hexagonal NaC6 [P6/mmm], (0001) surface by r2SCAN meta-GGA => specific surface energy 0.16 J/m²
hexagonal Ni2InGa [P6_3/mmc] by r2SCAN meta-GGA => bulk modulus B 139 GPa
Ni2Ga3 in contact with Ge (001) by r2SCAN meta-GGA => interface energy per unit area 0.95 J/m²
cubic Ru2SiGe [Fm-3m] by r2SCAN meta-GGA => electronic DOS in a window of about ±0.4 eV centered on the Fermi energy 0.192 states/eV per atom, total-energy difference E − E(ordered P-3m1) 14.02 meV per atom
tetragonal InGa2As2Sb [I-4m2], (100) surface, thickness t = 10.5 Å by HSE12 => surface electron affinity χ 3.84 eV
C6H18O6OsP3S6 [C2/c] by r2SCAN+rVV10 => convex hull distance ΔE_hull 163 meV per atom, E_coh 4.08 eV per atom, mass density 2.32 g/cm3, formation energy per atom including spin-orbit coupling -0.507 eV per atom
orthorhombic ErAsTe [Pnma] by r2SCAN meta-GGA => highest infrared-active longitudinal optical mode frequency 173 cm-1
tetragonal La2NiAuN [P4/mmm] by r2SCAN meta-GGA => reflectance at 450 nm 46 %, reflectance at 550 nm 54 %, reflectance at 633 nm 53 %, reflectance at 650 nm 53 %
orthorhombic CsRbZnF5 [Pmmm] by r2SCAN + SOC => μ_orb of Zn (spins ∥ b) 0.010 μ_B, orbital magnetic moment of zinc with spins along c 0.010 μ_B
trigonal La14Ti12O45 [P312] by r2SCANh, of the electrons alone, at long wavelengths => refraction index 2.287, linear birefringence 0.086
orthorhombic Na2BaPbSb2 [Pmc2_1] by r2SCAN+rVV10 => n(Ba 5p) per atom summed over filled states 6.0, occupied Ba 5p band centre relative to the VBM -14.11 eV, n(Pb 6s) per atom summed over filled states 1.8, occupied Pb 6s band centre relative to the VBM -8.57 eV, n(Pb 6p) per atom summed over filled states 2.5, n(Sb 5s) per atom summed over filled states 1.7
monoclinic Fr2HgPo2 [C2/m] by HSE06 hybrid DFT => theoretical lowest direct bandgap 1.86 eV, theoretical band gap including spin-orbit coupling 0.96 eV, theoretical minimum direct band gap with spin-orbit coupling 1.28 eV
tetragonal Hg2CdZnS4 [I-42m], nitrogen incorporated on the sulfur sublattice by r2SCAN with HSE06 band edges (remark: further charges may be stable) => ε(+3/+2) − Ev 0.29 eV, Ec − ε(+3/+2) 1.08 eV, ε(+2/−1) − Ev 0.44 eV, Ec − ε(+2/−1) 0.93 eV
MgZnPdF6 [P-31c], neutral F vacancy, F-rich by r2SCAN meta-GGA => formation energy before relaxation 4.90 eV, total magnetic moment change ΔM 1 μ_B
DyNi2Ga [Pna21] by r2SCAN meta-GGA => bulk modulus B 126 GPa
cubic MgRhPdCu [F-43m] by r2SCAN meta-GGA => orbital-resolved DOS at EF for Rh 4d (eV⁻¹ per Rh atom) 1.70, orbital-resolved DOS at EF for Pd 4d (eV⁻¹ per Pd atom) 0.52, orbital-resolved DOS at EF for Cu 3d (eV⁻¹ per Cu atom) 0.43
tetragonal ZrPdGa2 [P4/mmm] by r2SCAN meta-GGA => λ at the reflectance dip 490 nm, reflectance at the local minimum of the reflection spectrum 42 %
CeOsSi [P4/nmm] by r2SCAN meta-GGA => average on-site harmonic force constant for cerium 95 N/m, average on-site harmonic force constant for osmium 254 N/m, average on-site harmonic force constant for silicon 182 N/m
monoclinic SbS2 [P2_1], Sb-121 Moessbauer spectrometry by r2SCAN+rVV10 => average isomer shift relative to InSb -5.67 mm/s
melt-quenched amorphous W0.56N0.39Mo0.05 by r2SCAN meta-GGA (remark: a learned potential made the glass) => ρKG(300 K) 238 micro-ohm cm
Sr2MnTiO6 [Fm-3m], at 300 K by r2SCAN+U => median mean free path of heat-carrying phonons 6.2 nm, median group velocity of heat-carrying phonons 4.2 km s⁻¹, median phonon lifetime (heat-carrying modes) 2.0 ps
tetragonal NH4KI2 [I4_1/amd] by r2SCAN meta-GGA => formation energy -0.77 eV per atom
rhombohedral AuSn2Sb [R-3m] by GGA-PBEsol => wavenumber of the lowest-lying optical phonon at the Brillouin zone centre (negative if imaginary) 72.48 cm-1, phonon-limited basal-plane resistivity at 300 K 14.27 micro-ohm cm, phonon contribution to the c-axis resistivity at 300 K 12.93 micro-ohm cm, electron-phonon interaction constant lambda 0.714, electron mean free path at 300 K 7.940 nm
orthorhombic CaPtZn2 [Cmcm] by r2SCAN meta-GGA => electric field gradient Vzz at Ca 2.85 ×10²¹ V/m², asymmetry parameter of the electric field gradient at Ca 0.79, Ca quadrupolar coupling constant CQ (absolute value) 2.81 MHz, highest pure quadrupole resonance frequency of calcium 0.563 MHz, electric field gradient Vzz at Zn 2.73 ×10²¹ V/m², asymmetry parameter of the electric field gradient at Zn 0.61
melt-quenched amorphous S0.73Sb0.27 by r2SCAN+rVV10 (remark: a learned potential made the glass; its conductivities tend to be high) => minimum thermal conductivity at 300 K (Cahill-Pohl model) 0.33 W m⁻¹ K⁻¹, Cahill–Pohl κ_min in the high-temperature limit 0.33 W m⁻¹ K⁻¹, longitudinal speed of sound 2.56 km s⁻¹, shear sound velocity 1.41 km s⁻¹
tetragonal strontium peroxide [I4/mmm], +2% uniaxial strain parallel to [100] by HSE06 hybrid DFT => c-axis lattice parameter 6.659 Å, mass density 4.697 g/cm3, nearest-neighbor distance averaged over all atoms 1.842 Å, minimum first-shell coordination distance d_min of Sr 2.597 Å, longest Sr bond length in the first coordination shell 2.625 Å, mean ε_trans -0.561 %; vs experimental value: unstrained SrO2 (CaC2 type, I4/mmm): c = 6.59 Å; unstrained SrO2 (I4/mmm): density = 4.78 g/cm³
tetragonal V2NbGa2 [P4/mbm], -1.6% uniaxial strain parallel to [110] by HSE06 hybrid DFT => atomic volume 14.7 Å³ per atom
orthorhombic CdSn2ZnO4 [Imm2] by r2SCAN+D3(BJ) => theoretical energy gap 0.99 eV
tetragonal V4Cr3Rh [P4/mmm] by r2SCAN meta-GGA => electric field gradient Vzz at V 0.53 ×10²¹ V/m², asymmetry parameter of the electric field gradient at V 0.67, V quadrupolar coupling constant CQ (absolute value) 0.667 MHz, highest pure quadrupole resonance frequency of vanadium 0.136 MHz, electric field gradient Vzz at Rh 2.77 ×10²¹ V/m², asymmetry parameter of the electric field gradient at Rh 0.00
LiAgSe [Cmme] by HSE06 hybrid DFT => theoretical energy gap 2.62 eV
triclinic C5H6Cl2HgI2N2 [P-1] by r2SCAN+rVV10 => minimum carbon–hydrogen bond distance d_min 1.09 Å, minimum carbon–nitrogen bond distance d_min 1.35 Å, C–C nearest-neighbor distance 1.36 Å, minimum carbon–chlorine bond distance d_min 1.68 Å, minimum mercury–carbon bond distance d_min 2.14 Å, minimum mercury–iodine bond distance d_min 2.73 Å
chalcopyrite cadmium silicon arsenide, -2% uniaxial strain parallel to [001] by HSE06 hybrid DFT => a-axis length 5.956 Å, c-axis lattice parameter 10.73 Å, mass density 5.067 g/cm3, nearest-neighbor distance averaged over all atoms 2.431 Å, minimum first-shell coordination distance d_min of As 2.357 Å, longest As bond length in the first coordination shell 2.652 Å; vs experimental value: unstrained CdSiAs2 (chalcopyrite, I-42d): a = 5.884, c = 10.882 Å (298 K), density = 5.117 g/cm³ (X-ray)